* ZnGa2GeN4 (space group I-42m): r2SCAN+rVV10 maximum acousto-optic figure of merit M$_{2}$ for longitudinal waves 4.27 10⁻¹⁵ s³/kg, highest value of the Brillouin figure n⁷p²/(ρv) 148.1 10⁻⁹ m² s/kg, pressure coefficient of the mean refractive index -4.78 10⁻³ per GPa, largest stress-optical coefficient 5.10 per TPa